First-principles data

When CsTlBr2 (No. 166) is calculated with r²SCAN+rVV10, the unit-cell volume (hexagonal axes) is 493.6 Å³, the number of atoms in the cell is 12 and the volume per atom is 41.13 Å³.
When Bi2InS4Cl (No. 12) is calculated with r²SCAN+rVV10, the unit-cell volume is 371.7 Å³ and the number of atoms in the cell is 16.
When CaAl2Te4 (No. 97) is calculated with PBEsol+D3(BJ), the unit-cell volume (Z = 2) is 404.7 Å³ and the volume per atom is 28.91 Å³.
We ran optPBE-vdW on Au2RuBr6 (No. 148) and found that its unit-cell volume (hexagonal axes) is 732.2 Å³ and its number of formula units Z is 3.
When TiMo3 (No. 71) is calculated with mBEEF, the unit-cell volume (8 atoms) is 123.1 Å³.
We ran Stillinger-Weber (force field) on ordered Zn0.2Cd0.8S0.8Se0.2 (No. 1) and found that its unit-cell volume (10 atoms) is 243.6 Å³.
When WCl4 (No. 12) is calculated with r2SCAN, the unit-cell volume is 495.8 Å³ and the number of formula units Z is 4.
We ran SG4 on NiLa3O (No. 221) and found that its unit-cell volume is 116.2 Å³, its number of formula units Z is 1 and its volume per atom is 23.24 Å³.
We ran MACE-MPA-0 (machine-learned potential) on ordered HgS0.5Te0.5 (No. 115) and found that its unit-cell volume (4 atoms) is 128.0 Å³.
We ran r2SCAN on UMo4C4 (No. 87) and found that its unit-cell volume (18 atoms) is 218.2 Å³ and its volume per atom is 12.12 Å³.
When La4AgS7 (C2/m) is calculated with PET-OMat-S (machine-learned potential), the unit-cell volume is 609.1 Å³ and the number of atoms in the cell is 24.
When SrSbSe2F (No. 129) is calculated with r²SCAN+rVV10, the unit-cell volume (Z = 2) is 238.6 Å³.
When Nb2ZrC3 (No. 71) is calculated with SOGGA, the unit-cell volume (Z = 2) is 137.2 Å³.
When Cd5AgIn2 (No. 139) is calculated with PBEsol, the unit-cell volume (Z = 2) is 339.2 Å³ and the volume per atom is 21.20 Å³.
When RuNi8 (I4/mmm) is calculated with PBEsol, the unit-cell volume (Z = 2) is 193.8 Å³.
When B1 HfN is calculated with PET-MAD-S 1.6 (machine-learned potential), the unit-cell volume (8 atoms) is 92.96 Å³ and the volume per atom is 11.62 Å³.